Simulation summary

Within r2SCAN+U+rVV10, CdCl2-type NiCl₂ (absolute temperature 600 K) is found to have a phonon thermal conductivity along the a axis of 7.0 W m⁻¹ K⁻¹, a κ_L,b of 7.0 W m⁻¹ K⁻¹ and a κ_L along c of 0.72 W m⁻¹ K⁻¹.